DFT results

crystal & symmetry & functional & result \\
\hline
Y3Rh2Ir & P4/mmm & DFT (r2SCAN) & mean Bader basin volume (Y) 14.2 Å³; mean Bader basin volume (Rh) 25.2 Å³; mean Bader basin volume (Ir) 26.8 Å³ \\
MnRhPd6 & C2/m & DFT (r2SCAN) & mean Bader basin volume (Mn) 10.8 Å³; mean Bader basin volume (Rh) 14.9 Å³; mean Bader basin volume (Pd) 15.5 Å³ \\